DFT results

Task: estimate the r2SCAN+rVV10 result for Ta3Te4Se2 (C2/m).
Answer: bulk modulus K 38 GPa

Task: estimate the r²SCAN result for TaNbVMo (Imm2).
Answer: bulk modulus K 191 GPa

Task: estimate the EAM (force field) result for WCuAl (Imma).
Answer: bulk modulus K 171 GPa

Task: estimate the PET-MAD-S 1.6 (machine-learned potential) result for Ga3SbNAs3 (Amm2).
Answer: bulk modulus K 58 GPa

Q: What does r²SCAN give for NaY2S3 (Immm)?
A: The bulk modulus K is 73 GPa.

Q: What does GGA-PBEsol give for LaNi2Rh5B2 (Cmmm)?
A: The bulk modulus K is 213 GPa.

Q: What does r2SCAN+rVV10 give for BaAl2Se2S2 (Cccm)?
A: The bulk modulus K is 36 GPa.

Q: What does PET-MAD-S 1.6 (machine-learned potential) give for Ti4CN2 (I-4m2)?
A: The bulk modulus K is 204 GPa.

Task: estimate the r2SCAN+U result for Sr5Mn3O12F (P6_3/m).
Answer: bulk modulus K 78 GPa

Task: estimate the r2SCAN+U result for Cr4Sb2O9 (C2/c).
Answer: bulk modulus K 123 GPa

Q: What does r²SCAN give for UFeAl2 (Cmcm)?
A: The bulk modulus K is 102 GPa.

Q: What does r²SCAN give for L21 Ni2ZnGe?
A: The bulk modulus K is 177 GPa.

Q: What does PET-OMat-S (machine-learned potential) give for Sc4Pt3In (R-3m)?
A: The bulk modulus K is 112 GPa.

Task: estimate the r²SCAN result for MgAu5Zn (P4/mmm).
Answer: bulk modulus K 120 GPa

Q: What does r²SCAN give for Ag2FeSn3Se8 (R-3m)?
A: The bulk modulus K is 59 GPa.

Task: estimate the r²SCAN result for IrSn (P6/mmm).
Answer: bulk modulus K 175 GPa

Q: What does r²SCAN give for Ni6BiSb5 (P-62m)?
A: The bulk modulus K is 119 GPa.

Q: What does r2SCAN+rVV10 give for In4As3P (Pmm2)?
A: The bulk modulus K is 63 GPa.

Q: What does r²SCAN give for Y4AuAl3 (P4/mmm)?
A: The bulk modulus K is 71 GPa.

Q: What does r²SCAN give for Sr3(BO3)P (P6_3/mmc)?
A: The bulk modulus K is 61 GPa.

Q: What does r2SCAN+rVV10 give for Ba5PI5 (C2/m)?
A: The bulk modulus K is 22 GPa.

Q: What does DFT-LDA give for Li2ReCl6 (P-31m) (remark: not the ground state)?
A: The bulk modulus K is 22 GPa.

Q: What does r2SCAN+rVV10 give for CH3LaO7S (P4_3)?
A: The bulk modulus K is 47 GPa.

Task: estimate the r²SCAN result for Hf4MoIr3 (I4/mmm).
Answer: bulk modulus K 212 GPa

Task: estimate the r2SCAN+rVV10 result for LaIn2Bi (P4/mmm).
Answer: bulk modulus K 55 GPa

Q: What does r2SCAN+D4 give for AgRhS2 (R3m)?
A: The bulk modulus K is 104 GPa.

Q: What does r²SCAN give for Th(TeO3)2 (P2_1/c)?
A: The bulk modulus K is 46 GPa.

Q: What does r2SCAN+U give for Ba3ZnMo2O9 (C2)?
A: The bulk modulus K is 139 GPa.

Q: What does r2SCAN+rVV10 give for Rb3SbSe3 (P2_13)?
A: The bulk modulus K is 15 GPa.

Task: estimate the PET-OMat-S (machine-learned potential) result for MgZn2SSe2 (Cmc2_1).
Answer: bulk modulus K 56 GPa

Task: estimate the r²SCAN result for WTiPt2 (Cmmm).
Answer: bulk modulus K 270 GPa

Task: estimate the MEAM (force field) result for Mn5Ni (P-62m).
Answer: bulk modulus K 141 GPa